Simulation summary

## LuSeF (space group Cmcm)
PBE results
unit cell volume: 254.6 Å³
number of atoms in the cell: 12

## Pt$_3$Ga (space group Cmcm, #63)
r2SCAN results
unit-cell volume: 241.4 Å³
number of formula units Z: 4
volume per atom: 15.09 Å³

## Hf$_3$TiN$_4$ (space group Pm-3m, #221)
PBEsol results
unit cell volume: 87.28 Å³
number of formula units Z: 1
volume per atom: 10.91 Å³

## Ti6PtAl2 (space group P-62m)
PBEsol results
cell volume V: 147.5 Å³
number of atoms in the cell: 9

## Cu$_2$HfS$_2$Se (space group C2/m, #12)
PET-OMAD-S (machine-learned potential) results
conventional cell volume: 461.6 Å³
number of atoms in the cell: 24
volume per atom: 19.23 Å³

## Hg$_2$STe (space group R3m, #160)
PBE results
conventional cell volume (hexagonal axes): 380.5 Å³
number of formula units Z: 3

## MgLaAg$_2$ (space group R-3m, #166)
WC results
conventional cell volume (hexagonal axes, 12 atoms): 279.7 Å³

## Ga$_2$AlNSb$_2$ (space group I-4m2, #119)
r2SCAN results
unit cell volume (12 atoms): 246.5 Å³